DFT (r2SCAN) run on Y4AsSe3 [Pm-3m] finished: energy above hull = 4 meV/atom, cohesive energy = 5.37 eV/atom, states at Fermi level = 0.42 per eV per atom, unenhanced Sommerfeld coefficient = 7.84 mJ/(mol K²), density = 5.76 g/cm³
PBEsol+DMFT run on CoPt [I4₁/amd, no. 141] finished: electronic heat capacity coefficient γ = 29.14 mJ/(mol K²)
DFT (r2SCAN) run on Zr6Zn5Ga [Immm] finished: energy above hull = 34 meV/atom, cohesive energy = 4.05 eV/atom, states at Fermi level = 0.53 per eV per atom, unenhanced Sommerfeld coefficient = 15.0 mJ/(mol K²), density = 7.09 g/cm³
PET-MAD, harmonic, at constant volume, on a structure that the potential relaxed and DFT didn't run on ScAlSiO₅ [P2₁/c, no. 14] finished: harmonic heat capacity at 298 K by a learned potential = 132.0 J/(mol K)